First-principles data

* B2 ruthenium aluminide (RuAl), -3% uniaxial strain along [111]: PBEsol+DMFT Sommerfeld coefficient γ 4.380 mJ/(mol K²)
* Sc4HfTiIn6 (space group I4/mmm): PBEsol+DMFT Sommerfeld coefficient γ 34.51 mJ/(mol K²)
* ZrNbMoP<sub>3</sub> (space group No. 146): PBEsol+DMFT Sommerfeld coefficient γ 2.562 mJ/(mol K²)
* Ba<sub>2</sub>CoGa (space group No. 160): PBEsol+DMFT Sommerfeld coefficient γ 11.308 mJ/(mol K²)
* ZrW<sub>2</sub>CrN<sub>2</sub> (space group No. 99): PBEsol+DMFT Sommerfeld coefficient γ 4.956 mJ/(mol K²)
* RuPt<sub>2</sub>AgCu<sub>4</sub> (space group No. 166), +1% biaxial strain in the (11-20) plane: PBEsol+DMFT Sommerfeld coefficient γ 31.176 mJ/(mol K²)
* Ti<sub>2</sub>FeN (space group No. 194), on the lattice of Hf2FeN: PBEsol+DMFT Sommerfeld coefficient γ 22.528 mJ/(mol K²)
* Co<sub>2</sub>PtGa<sub>3</sub> (space group No. 123): PBEsol+DMFT Sommerfeld coefficient γ 6.006 mJ/(mol K²)
* TiMn2Fe5 (space group I4/mmm), at 5 GPa: PBEsol+DMFT Sommerfeld coefficient γ 58.920 mJ/(mol K²)
* C54 titanium digermanide (TiGe2), -1% biaxial strain in the (001) plane: PBEsol+DMFT Sommerfeld coefficient γ 2.940 mJ/(mol K²)
* Ti<sub>3</sub>SnO (space group No. 63): PBEsol+DMFT Sommerfeld coefficient γ 11.525 mJ/(mol K²)
* Ni2InSn3 (space group Pn-3m): PBEsol+DMFT Sommerfeld coefficient γ 6.744 mJ/(mol K²)
* MoCo4 (space group C2/m): PBEsol+DMFT Sommerfeld coefficient γ 49.570 mJ/(mol K²)
* CrRu<sub>5</sub>Si<sub>4</sub> (space group No. 123): PBEsol+DMFT (remark: not the ground state) Sommerfeld coefficient γ 29.63 mJ/(mol K²)
* Ta3Ni (space group Pm-3n), on the lattice of Ta3Ru: PBEsol+DMFT Sommerfeld coefficient γ 8.384 mJ/(mol K²)
* VTiSiC<sub>3</sub> (space group No. 156), +3.6% shear strain between [11-20] and [1-100]: PBEsol+DMFT Sommerfeld coefficient γ 7.578 mJ/(mol K²)